r2SCAN gives VPt₄ in C2/m a conventional cell volume (Z = 2) of 147.7 Å³ and a volume per atom of 14.77 Å³. r2SCAN+D3(BJ)-ATM predicts that Y₆Au₄AlGa in Fmmm has a conventional cell volume of 1098 Å³ and a number of formula units Z of 4. MS-PBEl gives Ti2Ni3Al in P4/mmm a conventional cell volume (Z = 1) of 77.48 Å³ and a volume per atom of 12.91 Å³. r2SCAN+rVV10 predicts that AgHg₂ in I4/mcm has a conventional cell volume (12 atoms) of 260.8 Å³. r2SCAN predicts that BaTa₄S₆ in P4/mmm has a conventional cell volume (Z = 1) of 219.0 Å³. r2SCAN predicts that YPdZn₄ in R3m has a conventional cell volume (hexagonal axes, 18 atoms) of 298.3 Å³. r2SCAN predicts that strontium yttrium tantalate (Sr₂YTaO₆) in I4/m has a conventional cell volume (20 atoms) of 282.4 Å³. MACE-MPA-0 (machine-learned potential) predicts that Ca₂Au₃As₄ in P4mm has a conventional cell volume of 197.2 Å³ and a number of formula units Z of 1. r2SCAN gives ScCrFeSi₂ in I-4m2 a conventional cell volume (Z = 2) of 147.4 Å³ and a volume per atom of 14.74 Å³. r2SCAN gives Co₄IrPt₄ in Cmmm a conventional cell volume of 487.4 Å³ and a number of atoms in the cell of 36. optB88-vdW gives NbRuMo₂ in Imm2 a conventional cell volume (Z = 2) of 128.4 Å³. r2SCAN gives RbKZnH₄ in Cmcm a conventional cell volume of 511.3 Å³ and a number of atoms in the cell of 28. r2SCAN gives Zn₂SnSe₃S in Cm a conventional cell volume (14 atoms) of 346.1 Å³ and a volume per atom of 24.72 Å³. PBEsol gives Ca₂Mo₂NO₅ in P4/mmm a conventional cell volume (Z = 1) of 119.2 Å³. r2SCAN+U+rVV10 gives Rb₃Fe₂I₈ in P1 a conventional cell volume (Z = 1) of 571.6 Å³. r2SCAN gives MnRhCu₂ in P4/mmm a conventional cell volume of 51.16 Å³ and a number of atoms in the cell of 4. EAM (force field) gives FeAg4Pd2Cu2 in Cm a conventional cell volume of 269.4 Å³ and a number of atoms in the cell of 18. SevenNet-l3i5 (machine-learned potential) predicts that La₂YScO₆ in P3m1 has a conventional cell volume (10 atoms) of 145.7 Å³. r2SCAN+D3(BJ) predicts that H₂AsPZrO₆ in P3m1 has a conventional cell volume (Z = 1) of 141.6 Å³ and a volume per atom of 12.88 Å³. B3LYP gives α-bismuth niobate a conventional cell volume of 349.2 Å³ and a number of atoms in the cell of 24. r2SCAN predicts that fluorite-type lutetium dihydride has a conventional cell volume (12 atoms) of 124.3 Å³. r2SCAN gives copper(III) fluoride (CuF₃) in R-3c a conventional cell volume (hexagonal axes, Z = 6) of 284.2 Å³. LDA predicts that ordered KLi₂Sb₀.₅As₀.₅ in Pmm2 has a conventional cell volume (8 atoms) of 187.4 Å³. rev-vdW-DF2 predicts that Cd2SnCuO4 in Imm2 has a conventional cell volume of 244.0 Å³, a number of formula units Z of 2 and a volume per atom of 15.25 Å³.